Simulation summary

tetragonal TaAg₂Al₅ (space group I4/mmm, no. 139) by EAM (force field) => average volume per atom 16.9 Å^3/atom
rhombohedral Rb₄La₃CeSe₈ (space group R3̄m, no. 166) by r2SCAN+rVV10 (remark: without LO-TO splitting) => highest phonon wavenumber at q = 0 (without LO–TO splitting) 169 cm⁻¹
rhombohedral Te₄O₉ (space group R3̄, no. 148), neutral O vacancy, Wyckoff position 18f (0.02, 0.17, 0.26), in the O-rich limit by r2SCAN+rVV10 => defect formation energy without geometry optimisation 3.05 eV, total magnetic moment change ΔM 0.0 μB
LiFe(SeO4)Cl (space group P21/m) by r2SCAN+U => Fe 3d orbital occupancy per atom 6.2, occupied Fe 3d band center relative to the valence band maximum -3.29 eV, Se 4p orbital occupancy per atom 1.4, occupied Se 4p band center relative to the valence band maximum -7.16 eV, Cl 3p orbital occupancy per atom 5.7, occupied Cl 3p band center relative to the valence band maximum -2.69 eV
MnZn6Ga (space group Amm2) by r2SCAN => bare plasma frequency ωpl 4.69 eV, rms electron group velocity at EF 6.24 ×10⁵ m/s, product of resistivity and mean free path 15.3 ×10⁻¹⁶ Ω m², plasma frequency along the direction where it is lowest 4.25 eV, largest principal plasma frequency 5.02 eV, ρλ along the most favorable axis 13.8 ×10⁻¹⁶ Ω m²
ScPd9Sb2 (space group P4/mmm) by r2SCAN => ⟨q_Bader⟩(Sc) 1.67 e, ⟨q_Bader⟩(Pd) -0.33 e, ⟨q_Bader⟩(Sb) 0.64 e
monoclinic Pb₃Po₂Br₂ (space group C2/m, no. 12) by r2SCAN+rVV10 => Pb 6s orbital occupancy per atom 2.0, occupied Pb 6s band center relative to the valence band maximum -7.87 eV, Pb 6p orbital occupancy per atom 1.7, Po 6p orbital occupancy per atom 4.3, occupied Po 6p band center relative to the valence band maximum -1.83 eV, Br 4p orbital occupancy per atom 5.4
CoNi3Si4 (space group Pm) by r2SCAN => average volume per atom 11.8 Å^3/atom
Y3Co4Ni2 (space group P-6m2) by r2SCAN => distance between nearest cobalt atoms 2.26 Å, NN Co–Ni separation 2.26 Å, distance between nearest nickel atoms 2.26 Å, NN Y–Ni separation 2.97 Å, NN Y–Co separation 3.00 Å
trigonal Sr₃SSe₂(112̄0) (space group P3̄m1, no. 164), slab thickness = 6.5 Å by HISS (remark: doubtful: it includes the strain energy of another functional's geometry) => surface energy per unit area 0.89 J/m^2
triclinic C₆H₂₀Br₂N₂O₂ (space group P1̄, no. 2) by r2SCAN+rVV10 => elastic tensor component C44 5.8 GPa, elastic tensor component C55 8.8 GPa, elastic tensor component C66 7.5 GPa, elastic tensor component C14 0.3 GPa, elastic tensor component C15 -1.6 GPa, elastic tensor component C16 3.1 GPa
orthorhombic NiRu₂Al₃ (space group Cmmm, no. 65) by r2SCAN => NN Ru–Al separation 2.50 Å, NN Ni–Al separation 2.55 Å
monoclinic SrZnF₅ (space group C2/c, no. 15) by HSE06 => computed electronic band gap 1.42 eV
Mg3Zn2Ga9 (space group Immm) by r2SCAN => hyperbolic bandwidth 0.00 eV, average interband dielectric loss factor ε″ over the 800–2500 nm band 69
tetragonal CrGeTe₂ (space group P4/mmm, no. 123) by r2SCAN+rVV10 => formation energy per atom -0.17 eV/atom
monoclinic Ta₂CoSi₂ (space group C2/m, no. 12) by r2SCAN => formation energy per atom -0.60 eV/atom
Cs2KUBr6 (space group Fm-3m) by r2SCAN+U => principal EFG component Vzz at the Cs site 0.00 ×10²¹ V/m², principal EFG component Vzz at the K site 0.00 ×10²¹ V/m², principal EFG component Vzz at the U site 0.00 ×10²¹ V/m², principal EFG component Vzz at the Br site 4.28 ×10²¹ V/m², EFG asymmetry parameter η at the Br site 0.00, modulus of the bromine nuclear quadrupole coupling e²Qq/h 32.0 MHz
orthorhombic Ag₅(AsO₄)F₂ (space group Amm2, no. 38), holes by HSE06 + SOC => thermoelectric power at 600 K and a carrier density of 1e+18 cm⁻³ 736 uV/K, thermoelectric power at 600 K and a carrier density of 1e+19 cm⁻³ 538 uV/K, thermoelectric power at 600 K and a carrier density of 1e+20 cm⁻³ 340 uV/K, thermoelectric power at 600 K and a carrier density of 1e+21 cm⁻³ 144 uV/K
rhombohedral Cm₂SeS (space group R3̄m, no. 166) by r2SCAN => computed electronic band gap 0.00 eV
rhombohedral Pb₃SnS₃Se (space group R3m, no. 160) by PBEsol => lowest optical-branch frequency at the BZ center (negative for an imaginary mode) 35.11 cm⁻¹
orthorhombic LaNiB₃O₇ (space group Cmme, no. 67), for T = 600 K by r2SCAN+U => phonon frequency below which 50% of the heat is carried for a grain size of 100 nm 180 cm⁻¹, phonon frequency below which 90% of the heat is carried for a grain size of 100 nm 686 cm⁻¹
orthorhombic DyOsB₂ (space group Pnma, no. 62), 189Os Mössbauer spectrum by r2SCAN => osmium isomer shift δIS (rel. to Ir-189 source) -0.04 mm/s
trigonal TlCdSbBr₆ (space group P312, no. 149) by MACE-MPA-0+D3(BJ) (machine-learned potential) => lowest optical-branch frequency at the BZ center (negative for an imaginary mode) 11.61 cm⁻¹
pyrite-type ruthenia, O and Ru on each other's sites, charge: 0 by r2SCAN (remark: ends as another defect, in which an exchanged atom lies far from the site that it was given) => swap energy ΔE_swap for two nearby atoms 6.91 eV